DFT results

Ti$_{4}$MnSb$_{2}$ [No. 140] by r²SCAN+DMFT at 600 K with a fixed double counting -> spectral weight on magnetic ions normalised to the total at the poorer edge of the DMFT energy gap, assigned 0 if there is no gap or a broad band sets it 0.00 %, electronic heat capacity coefficient by DMFT 24.22 mJ/(mol K²)
Sc3RuPt2 [P4/mmm], (110) surface, 9.3 Å film by PBEsol+DMFT -> Sommerfeld constant 6.264 mJ/(mol K²)
Co(VO)$_{2}$(PO$_{4}$)$_{2}$ [No. 14] by r²SCAN+U -> vibrational entropy S$_{vib}$ at T = 50 K 9 J/(mol K), vibrational entropy S$_{vib}$ at T = 100 K 46 J/(mol K), vibrational entropy S$_{vib}$ at T = 200 K 142 J/(mol K), vibrational entropy S$_{vib}$ at T = 298 K 230 J/(mol K), vibrational entropy S$_{vib}$ at T = 600 K 432 J/(mol K), vibrational entropy S$_{vib}$ at T = 1000 K 606 J/(mol K)
TiVIr$_{2}$ [No. 38] by r2SCAN -> ΔE$_{hull}$ 10 meV per atom, E$_{coh}$ per atom 6.68 eV atom⁻¹, DOS at the Fermi level 0.47 per eV per atom, unenhanced Sommerfeld coefficient γ 4.40 mJ/(mol K²), mass per unit volume 14.06 g/cm³, formation energy per atom including spin-orbit coupling -0.778 eV atom⁻¹